DFT results

Q: What does r2SCAN give for La substituting for Sc in ScIrAu2 in P4/mmm (1 in 8)?
A: The lattice constant a is 4.001 Å, the lattice constant c is 4.250 Å, the mean distance from the doped site to its 12 nearest neighbours is 2.979 Å and the change in volume per atom is 2.451 %.

Task: estimate the r2SCAN+U result for CuHg(SeO3)2 in P21/c.
Answer: energy of formation -0.84 eV/atom

Q: What does HSE06 + SOC give for electrons in the conduction band of ThNI (thorium nitride iodide) in #129?
A: The Seebeck coefficient at 300 K (doping 1e+18 per cm³) is -475 μV/K, the Seebeck coefficient at 300 K (doping 1e+19 per cm³) is -280 μV/K, the Seebeck coefficient at 300 K (doping 1e+20 per cm³) is -110 μV/K and the Seebeck coefficient at 300 K (doping 1e+21 per cm³) is -58 μV/K.

Q: What does r2SCAN with HSE06 band edges give for interstitial N in Mg4TiN4 in #2 (remark: further charges may be stable)?
A: The unpaired electrons (charge +3) is 0.00, the unpaired electrons (charge +2) is 1, the unpaired electrons (charge 0) is 1, the unpaired electrons (charge -1) is 0.00 and the unpaired electrons (charge -3) is 0.00.

Q: What does r2SCAN give for HfCo5B2 in #71?
A: The states at the Fermi level per eV per atom of its element (Hf 5d) is 0.41, the states at the Fermi level per eV per atom of its element (Co 3d) is 0.75 and the states at the Fermi level per eV per atom of its element (B 2p) is 0.15.

Task: estimate the LAK result for ReSTe in #216.
Answer: energy of formation -0.41 eV/atom

Q: What does r2SCAN give for SrLaZn4 in #44?
A: The permittivity at 633 nm (ε1) is -9.2 and the permittivity at 633 nm (ε2) is 16.

Q: What does PBEsol give for HfTi4Cu8Al3 in #221?
A: The density is 7.22 g/cm³, the energy above competing phases is 66 meV/atom and the states at Fermi level is 0.63 per eV per atom.

Q: What does r2SCAN+rVV10 give for La3MgO in #221 (remark: metallic, and in good metals electrons carry most of the heat)?
A: The electronic thermal conductivity by Wiedemann Franz at 300 K (r2SCAN) is 28 W/(m K), the bulk over shear modulus is 1.73, the longitudinal sound speed is 4.32 km/s, the transverse sound speed is 2.47 km/s, the mean sound speed is 2.74 km/s, the Debye temperature is 274 K and the minimum lattice thermal conductivity is 0.58 W/(m K).

Q: What does r2SCAN+rVV10 give for Cs2TiI2Br4 in #139?
A: The energy above hull is 6 meV/atom, the cohesive energy is 3.31 eV/atom, the density is 4.52 g/cm³ and the formation energy with spin-orbit coupling is -1.608 eV/atom.

Task: estimate the r2SCAN+rVV10 result for Y6GeAs2Te3 in #12.
Answer: reflectance (450 nm) 33 %, reflectance (550 nm) 31 %, reflectance (633 nm) 32 % and reflectance (650 nm) 33 %

Task: estimate the r2SCAN+rVV10 result for BiSnBS4 in P21.
Answer: hole mass (at 3° from a) 0.65 m_e, hole mass (along b) 2.1 m_e and hole mass (at 3° from the normal to the ab plane) 4.5 m_e

Q: What does r2SCAN give for Sr3Ca12Ag in P4/mmm?
A: The states at the Fermi level is 1.17 per eV per atom.

Task: estimate the r2SCAN+rVV10 result for RbCuZrTe3 in #11.
Answer: calculated least direct gap 0.23 eV and calculated band gap with spin-orbit coupling 0.00 eV

Q: What does r2SCAN+rVV10 give for Cd4MnTe4Se in I-4?
A: The net moment is 0.00 μB/atom.

Q: What does r2SCAN+U+rVV10 give for Tutton's salt (NH4)2Co(SO4)2·6H2O?
A: The energy above hull is 0.0 meV/atom and the density is 1.99 g/cm³.
Measurements on (NH4)2Co(SO4)2·6H2O (P21/c) find a density of 1.902 g/cm³ (Tutton salt).

Q: What does PBEsol give for Mo3Pt3Co2 in #25 (fixed Mo3Ru3Co2 cell)?
A: The net moment is 0.31 μB/atom.

Task: estimate the r2SCAN result for Pt2SnBi in Pmmn.
Answer: mean Bader charge (Pt) -0.81 e, mean Bader charge (Sn) 0.98 e and mean Bader charge (Bi) 0.63 e

Q: What does r2SCAN+rVV10 give for Pn-3m SiC2N4(110) on I-42d CuAlSe2(110)?
A: The work of separation is 0.580 J/m², the shortest distance across is 1.79 Å and the interface dipole is -0.453 eV.

Q: What does r2SCAN+U give for Rb3FeO3 in #12?
A: The calculated least direct gap is 2.62 eV.

Task: estimate the HSE06 + SOC result for the junction between Ga0.375In0.625Sb and InSb0.6875As0.3125, (110) orientation, at the in-plane lattice constant of InSb0.6875As0.3125 (remark: a layer has next to no gap).
Answer: electron barrier from the first layer into the second -0.293 eV, hole barrier from the first layer into the second 0.135 eV, calculated first layer's gap 0.092 eV and calculated second layer's gap -0.066 eV

Q: What does r2SCAN give for an interstitial C atom complexed with an interstitial N atom in diamond cubic silicon in #227 (remark: at or just beyond a band edge in HSE06)?
A: The transition level above valence band (+1/0) is -0.19 eV.

Q: What does r2SCAN give for Sr2MgRuO6 in #225?
A: The states at the Fermi level per eV per atom of its element (Sr 4d) is 0.059, the states at the Fermi level per eV per atom of its element (Ru 4d) is 1.22 and the states at the Fermi level per eV per atom of its element (O 2p) is 0.31.

Task: estimate the r2SCAN+rVV10 result for La3YSe4 in #65.
Answer: plasma frequency 5.10 eV, rms Fermi velocity 6.62 ×10⁵ m/s, resistivity times mean free path 13.5 ×10⁻¹⁶ Ω m², lowest plasma frequency 5.05 eV, highest plasma frequency 5.13 eV and resistivity times mean free path along best axis 13.3 ×10⁻¹⁶ Ω m²